Calculated properties

[r²SCAN+U] Mn₄OF₆ (P4₂/nmc): unit cell volume (Z = 2) = 264.7 Å³, volume per atom = 12.03 Å³
[optB86b-vdW] Tm(OH)3 (Cc): unit cell volume (Z = 4) = 259.6 Å³
[r2SCAN meta-GGA] SrRu2Si (P21/m): cell volume V = 1811 Å³, number of atoms in the cell = 80
[SG4] K₂YRuO₆ (Fm3̄m): unit cell volume = 550.2 Å³, number of formula units Z = 4, volume per atom = 13.75 Å³
[DFT (PBE)] B2 NiAl (Pm-3m): conventional cell volume = 24.19 Å³, number of formula units Z = 1
[r²SCAN+rVV10] C₁₄H₁₄N₄O₄ (P1̄): cell volume = 324.7 Å³, number of formula units Z = 1, volume per atom = 9.019 Å³
[PBEsol+D3] CsNa₂Bi (Fm3̄m): unit cell volume = 523.0 Å³, number of atoms in the cell = 16, volume per atom = 32.69 Å³
[DFT (PBEsol)] A15 Cr₃Rh (Pm3̄n): conventional cell volume = 95.51 Å³, number of atoms in the cell = 8
[rev-vdW-DF2] W₂SeTe₃ (P2₁/m): conventional cell volume = 299.6 Å³, number of atoms in the cell = 12
[DFT (PBEsol)] tantalum(IV) oxide (I4₁/amd): volume of the conventional unit cell = 140.0 Å³, number of formula units Z = 4
[r²SCAN+rVV10] K₆H₄S (Cmcm): unit cell volume (Z = 4) = 1098 Å³, volume per atom = 24.95 Å³
[DFT-LDA] CuAu-ordered Ga₂SbAs (P4̄m2): cell volume V = 99.85 Å³, number of formula units Z = 1, volume per atom = 24.96 Å³
[DFT (PBEsol)] VTaO₄ (I4̄m2): unit-cell volume (Z = 2) = 144.4 Å³
[r²SCAN+U] MnCrO4 (Cmmm): conventional cell volume (Z = 2) = 113.0 Å³
[r2SCAN meta-GGA] Ca₄CuIn₁₂ (Im3̄m): unit cell volume (34 atoms) = 850.0 Å³
[r2SCAN meta-GGA] CuGa₃O₆ (P2₁/m): volume of the conventional unit cell = 418.8 Å³, number of atoms in the cell = 40
[r2SCAN meta-GGA] Mo₅PtAl₂ (P4̄m2): cell volume = 121.9 Å³, number of formula units Z = 1
[r2SCAN meta-GGA] Zr₃V₃C₂N₄ (P3m1): cell volume V = 126.6 Å³, number of formula units Z = 1, volume per atom = 10.55 Å³
[r²SCAN+U+rVV10] iron dichloride (C2/m): unit-cell volume (6 atoms) = 129.3 Å³
[LAK] ZrAgAl (P6̄m2): cell volume = 58.45 Å³, number of atoms in the cell = 3
[r²SCAN+rVV10] SrMgPdSn₂ (F222): cell volume V = 493.5 Å³, number of formula units Z = 4
[PET-OMat-S (machine-learned potential)] GeSb₂SeTe₃ (Imm2): unit cell volume (14 atoms) = 456.3 Å³, volume per atom = 32.59 Å³
[DFT (PBEsol)] GaAlAs₂ (P3m1): unit cell volume = 91.97 Å³, number of atoms in the cell = 4
[DFT-LDA] YbO (Fm-3m): unit cell volume (8 atoms) = 101.5 Å³
[RPBE] antifluorite sodium monoxide: unit cell volume (12 atoms) = 184.6 Å³
[DFT (PBEsol)] In₃BAl₂Sb₆ (Pmm2): volume of the conventional unit cell (Z = 1) = 354.5 Å³, volume per atom = 29.54 Å³
[r2SCAN meta-GGA] Li₂NiHfO₄ (I4̄m2): unit cell volume (16 atoms) = 150.7 Å³
[DFT (PBEsol)] Mg4Au6InHg (P2/m): cell volume V = 214.4 Å³, number of atoms in the cell = 12
[HSE06 hybrid DFT] Ag₇(PO₄)Te₂ (R3): unit cell volume (hexagonal axes) = 950.5 Å³, number of atoms in the cell = 42
[DFT (PBEsol)] SnSi2 (Imma): cell volume (12 atoms) = 288.6 Å³
[SevenNet-l3i5 (machine-learned potential)] CoNiB₂ (Amm2): conventional cell volume (8 atoms) = 63.39 Å³, volume per atom = 7.924 Å³
[DFT (PBEsol)] trinickel tellurate (R3): volume of the unit cell (hexagonal axes) = 305.8 Å³, number of atoms in the cell = 30